First-principles data

Task: estimate the G₀W₀@r2SCAN result for Sb3 Sn4 (R-3m) (start: r²SCAN).
Answer: inelastic lifetime τ of 2 eV electrons in the G0W0 approximation 10.7 fs, G0W0 electron inelastic mean free path at 2 eV 14.8 nm, τ_h at 2 eV (G₀W₀) 8.1 fs, hole λ_inel (2 eV, G₀W₀) 7.4 nm and G0W0 electron inelastic mean free path at 5 eV 2.8 nm

Q: What does r2SCAN+rVV10 give for Ba2 Np1 S6 Tl3 (C2/m)?
A: The mean Bader effective charge Q_B of Tl is 0.57 e, the mean Bader effective charge Q_B of Ba is 1.48 e, the mean Bader effective charge Q_B of Np is 2.03 e and the mean Bader effective charge Q_B of S is -1.12 e.

Task: estimate the r2SCAN+rVV10 and r2SCAN result for Hg1 Se2 Zn1 (P-4m2).
Answer: C11 91.5 GPa, C12 35.1 GPa, C13 53.2 GPa, C33 77.8 GPa, C44 25.1 GPa and C66 11.2 GPa

Task: estimate the r2SCAN meta-GGA result for Al2S2Se (Imm2).
Answer: atomic volume 23 Å³ per atom

Q: What does SevenNet-0 (machine-learned potential) give for I1 O1 Rb3 (Pm-3m) (remark: without LO-TO splitting)?
A: The maximum zone-center phonon frequency (no LO-TO splitting) is 151 1/cm.

Task: estimate the r2SCAN+rVV10 result for BaUP2S8 (P42/mbc) (at 600 K).
Answer: cubic anharmonicity of the forces at classical thermal amplitudes as a percentage of the harmonic term 24, four-phonon percentage of the total scattering rate of heat-carrying phonons 14 and percentage of κ_lat carried by phonon coherences 19

Q: What does r2SCAN+U give for TlCoF3 (Pm-3m)?
A: The C11 is 135 GPa, the C12 is 60.4 GPa and the C44 is 33.9 GPa.

Q: What does rVV10 give for S1 Se3 Si4 (C2)?
A: The enthalpy of formation is -0.3 eV atom⁻¹.

Q: What does r2SCAN meta-GGA give for Ca1 Ga3 La1 O7 (P21)?
A: The electric field gradient (EFG) V_zz at calcium nuclei is -3.96 ×10²¹ V/m², the Ca quadrupolar asymmetry parameter η_Q is 0.34, the modulus of the calcium nuclear quadrupole coupling e²Qq/h is 3.91 MHz, the highest ν_NQR(Ca) is 0.828 MHz, the electric field gradient (EFG) V_zz at lanthanum nuclei is -16.0 ×10²¹ V/m² and the La quadrupolar asymmetry parameter η_Q is 0.65.

Q: What does r2SCAN+rVV10 give for Ba2 Ca1 P2 (P21/c)?
A: The atomic volume is 33 Å³ per atom.

Q: What does HSE06 hybrid DFT give for the (001) surface of As3 Ba3 O1 Ta1 (Pnma) (Ba3As-terminated, with 2 As beneath, from the bulk band edges)?
A: The surface electron affinity (EA) is 1.9 eV.

Task: estimate the r2SCAN+rVV10 with HSE06 band edges result for tetragonal ZnGeAs2(101) with a tetragonal Sn(100) overlayer (remark: this method failed a lab check: a barrier's change between two metals on one substrate).
Answer: n-SBH 0.965 eV and p-SBH 0.0559 eV